DFT results

When CaMgZr₂N₄ (I4̄m2) is calculated with HSE06, the calculated E_g^dir is 1.21 eV.
When NaCo₃O₄ (I4̄2m) is calculated with r2SCAN+U, the calculated E_g^dir is 1.36 eV.
We ran HSE06 on Ba₂ZrO₃(TeO₃) (R3) and found that its calculated E_g^dir is 3.92 eV, its crystallographic density D_x is 6.17 g/cm3 and its decomposition energy (negative if stable) is 160 meV atom⁻¹.
When ScHBrCl (Cmc2₁) is calculated with HSE06+D3, the calculated E_g^dir is 3.92 eV, the crystallographic density D_x is 3.83 g/cm3 and the decomposition energy (negative if stable) is 2 meV atom⁻¹.
We ran HSEsol on KLiGeF₆ (R3) and found that its calculated E_g^dir is 9.00 eV, its crystallographic density D_x is 2.94 g/cm3 and its decomposition energy (negative if stable) is 19 meV atom⁻¹.
We ran HSE06 on BaPdO2 (Cmcm) and found that its calculated E_g^dir is 2.49 eV.
We ran HSE06 on In2ZrBr6 (Fm-3m) and found that its calculated E_g^dir is 3.63 eV.
We ran HSE06 on Ag₂TiBr₆ (R3) and found that its calculated E_g^dir is 1.83 eV.